Computed values

Compound  Space group  Theory  Result
NbCuAl  Amm2  r2SCAN  bare intraband plasma frequency ħω_p 2.32 eV; lowest unscreened intraband plasma energy over electric-field directions 1.89 eV; energy of the lowest-lying plasmon 17.92 eV; quasi-static Q_LSPR (−ε_1/ε_2) at 633 nm 0.16; solar-weighted absorptance of an optically thick sample 39 %; luminous transmittance T_lum for a 10 nm thin film 23 %
CsLiBr2  P4/nmm  r²SCAN+rVV10  phonon cut-off frequency ν_max 374 cm-1; frequency of the uppermost LO branch as q → 0 374 cm-1; average phonon frequency ⟨ω⟩ 119 cm-1; Debye temperature from the mean phonon frequency 229 K; largest phonon DOS gap 58 cm-1; energy of zero-point lattice vibrations 22.2 meV atom⁻¹
Ti₂TaSi₆  C222  r2SCAN  elastic modulus c11 359 GPa; elastic modulus c12 56.6 GPa; elastic modulus c13 59.7 GPa; elastic modulus c22 368 GPa; elastic modulus c23 49.4 GPa; elastic modulus c33 449 GPa
LaNi₂GaGe  P4/nmm  r2SCAN  mean atoms-in-molecules (AIM) basin volume for La 20.6 Å³; mean atoms-in-molecules (AIM) basin volume for Ni 15.2 Å³; mean atoms-in-molecules (AIM) basin volume for Ga 16.5 Å³; mean atoms-in-molecules (AIM) basin volume for Ge 18.3 Å³